First-principles data

When Sb2S3 in C2/m, no. 12 is calculated with PBE+D3(BJ), the unit-cell volume (20 atoms) is 476.6 Å³.
We ran TM on Sr4O3 in P-43m, no. 215 and found that its cell volume V is 185.0 Å³ and its number of atoms in the cell is 7.
We ran MACE-MPA-0 (machine-learned potential) on GeSi7C2 in R3m and found that its unit-cell volume (hexagonal axes) is 496.9 Å³, its number of atoms in the cell is 30 and its volume per atom is 16.56 Å³.
We ran rev-vdW-DF2 on TeO2 in C2/c and found that its unit cell volume (Z = 4) is 187.1 Å³ and its volume per atom is 15.59 Å³.
We ran r2SCAN on Cd3Al2Si3O12 in Ia-3d and found that its cell volume (160 atoms) is 1653 Å³.
We ran PET-OMat-S (machine-learned potential) on Li3ErBi2 in P-3m1 and found that its volume of the unit cell is 136.0 Å³, its number of atoms in the cell is 6 and its volume per atom is 22.66 Å³.
We ran PBEsol on Zn2HgBeMg2S6 in C2, no. 5 and found that its unit-cell volume (24 atoms) is 483.6 Å³.
When AlB5As6 in P-62m, no. 189 is calculated with PBE+D3(BJ), the volume of the conventional unit cell (Z = 1) is 222.0 Å³.
We ran MEAM (force field) on NiCo4 in Immm, no. 71 and found that its volume of the conventional unit cell is 110.2 Å³ and its number of atoms in the cell is 10.
When Pd10ZnHg in C2/m is calculated with MACE-MPA-0 (machine-learned potential), the unit cell volume is 378.3 Å³, the number of formula units Z is 2 and the volume per atom is 15.76 Å³.
When Si5Ge7 in C2, no. 5 is calculated with PET-OMat-S (machine-learned potential), the volume of the unit cell (Z = 2) is 483.8 Å³.
When GeC7 in P-43m, no. 215 is calculated with PBE, the cell volume V (8 atoms) is 57.74 Å³.
We ran WC on AlSc2Mg in Fm-3m, no. 225 and found that its volume of the conventional unit cell is 324.1 Å³ and its number of atoms in the cell is 16.
When defect chalcopyrite HgAl2Se4 in I-4 is calculated with PET-OMAD-S (machine-learned potential), the cell volume (14 atoms) is 354.0 Å³.
When VCrGaLiO7 in P1, no. 1 is calculated with r2SCAN+U, the cell volume V is 126.4 Å³, the number of atoms in the cell is 11 and the volume per atom is 11.49 Å³.
We ran PBEsol on Ga2AlPt3Zr3 in Amm2, no. 38 and found that its cell volume (18 atoms) is 311.1 Å³.
We ran r2SCAN on In5Ir in I4/mcm, no. 140 and found that its unit-cell volume (Z = 4) is 543.4 Å³.
We ran r2SCAN on CoAg2Ba2O2Se2 in I4/mmm, no. 139 (remark: doubtful: it relaxed to a cell whose proportions differ from the given one's by over 8%) and found that its unit cell volume is 359.0 Å³, its number of atoms in the cell is 18 and its volume per atom is 19.95 Å³.
When InTe3 in R3m, no. 160 is calculated with PBEsol, the volume of the conventional unit cell (hexagonal axes, Z = 3) is 355.0 Å³.
When ZnHg3S2Te2 in P3m1, no. 156 is calculated with MACE-MPA-0+D3(BJ) (machine-learned potential), the volume of the conventional unit cell is 231.3 Å³, the number of formula units Z is 1 and the volume per atom is 28.91 Å³.
When RuNbZr2N4 in Pmm2, no. 25 is calculated with PET-OMat-S (machine-learned potential), the unit cell volume (8 atoms) is 94.24 Å³.
When beta-MgMoO4 in C2/m is calculated with rVV10, the conventional cell volume is 659.5 Å³, the number of formula units Z is 8 and the volume per atom is 13.74 Å³.
We ran HSE06 on Au2Cs3I in C2/c, no. 15 and found that its cell volume is 1317 Å³ and its number of formula units Z is 4.
When Cr2CdAs2O10 in Fddd, no. 70 is calculated with PBE+U, the unit-cell volume is 1457 Å³, the number of atoms in the cell is 120 and the volume per atom is 12.14 Å³.
When TaNb2Si3C6 in P3m1 is calculated with PBEsol, the unit cell volume (Z = 1) is 145.1 Å³ and the volume per atom is 12.10 Å³.
When LiAsTeO6 in P-31c is calculated with r2SCAN+rVV10, the conventional cell volume is 196.6 Å³ and the number of formula units Z is 2.
When Re2IrRhCu2S8 in P-1, no. 2 is calculated with HSE06, the cell volume (Z = 2) is 493.9 Å³.
We ran PBEsol on PtCuW2 in P4/mmm, no. 123 and found that its volume of the conventional unit cell (4 atoms) is 57.55 Å³ and its volume per atom is 14.39 Å³.
We ran LDA on Al8PtNiCo4Ru2 in I4/mmm, no. 139 and found that its cell volume V (32 atoms) is 381.8 Å³.
When Cd5Be3S7Te in Cm is calculated with HSE06, the unit cell volume (Z = 2) is 693.5 Å³.
We ran SevenNet-0 (machine-learned potential) on BiOCl in P4/nmm, no. 129 (remark: doubtful: it relaxed to a cell whose proportions differ from the given one's by over 8%) and found that its unit cell volume (Z = 2) is 126.6 Å³.
We ran r2SCAN on NiSrO3 in Pnma, no. 62 and found that its unit cell volume (20 atoms) is 217.3 Å³.